Simulation summary

Q: What does r²SCAN+rVV10 give for Bi1 Na1 Sn2 Te4 [No. 65]?
A: The magnetization M is 0.00 μB/atom.

Task: estimate the PBE result for yttrium monofluoride [No. 164].
Answer: magnetization M 0.00 μB/atom

Q: What does r2SCAN give for Cu3 Lu5 Ni1 Y1 [No. 99] (remark: the magnetic order is undecided)?
A: The magnetization M is 0.00 μB/atom.

Task: estimate the r2SCAN result for Pt1 Si1 Y1 [No. 44].
Answer: magnetization M 0.00 μB/atom

Task: estimate the r2SCAN result for Ag2 Cu1 F4 [No. 64].
Answer: magnetization M 0.00 μB/atom

Task: estimate the r2SCAN result for Ga1 Ge1 Np1 [No. 9] (remark: the magnetic order is undecided).
Answer: magnetization M 1.34 μB/atom

Task: estimate the optB86b-vdW result for Pt2 Te3 [No. 59].
Answer: magnetization M 0.00 μB/atom

Q: What does r²SCAN+rVV10 give for cesium monoantimonide [No. 88]?
A: The magnetization M is 0.00 μB/atom.

Q: What does r²SCAN+U give for Cu1 Fe1 La2 O6 [No. 148]?
A: The magnetization M is 0.30 μB/atom.

Task: estimate the r2SCAN result for Al8 Fe4 Mo1 [No. 139].
Answer: magnetization M 0.47 μB/atom

Task: estimate the r2SCAN result for sodium lanthanum titanate [No. 99].
Answer: magnetization M 0.00 μB/atom

Task: estimate the r2SCAN result for K1 Na2 Nb2 O4 [No. 166].
Answer: magnetization M 0.00 μB/atom

Task: estimate the r2SCAN result for H3 Li1 Mg1 [No. 62].
Answer: magnetization M 0.00 μB/atom

Q: What does r2SCAN give for Sn1 Ta4 W5 [No. 166]?
A: The magnetization M is 0.00 μB/atom.

Task: estimate the PBE result for Np2Pt2In [P4/mbm].
Answer: magnetization M 0.00 μB/atom

Task: estimate the r2SCAN result for lanthanum yttrium sulfide [No. 63].
Answer: magnetization M 0.00 μB/atom

Task: estimate the r²SCAN+U+rVV10 result for K2Mn3Br2Cl6 [R-3m] (remark: the magnetic order is undecided).
Answer: magnetization M 0.00 μB/atom

Q: What does r2SCAN give for Ba1 Ce2 O6 Yb1 [No. 146]?
A: The magnetization M is 0.00 μB/atom.

Task: estimate the r2SCAN result for Cs1 H5 Hf1 O5 [No. 2].
Answer: magnetization M 0.00 μB/atom

Task: estimate the PBE result for PdTe2 [P-3m1].
Answer: magnetization M 0.00 μB/atom

Q: What does r2SCAN give for Cu1 Sn1 Zr1 [No. 186]?
A: The magnetization M is 0.00 μB/atom.

Q: What does r2SCAN give for Au4 Sc1 [No. 15]?
A: The magnetization M is 0.00 μB/atom.

Q: What does r2SCAN give for Cu1 F7 Mn1 Sr1 [No. 15]?
A: The magnetization M is 0.30 μB/atom.

Q: What does r2SCAN give for Hg1 Ni3 S2 Sn1 [No. 166]?
A: The magnetization M is 0.00 μB/atom.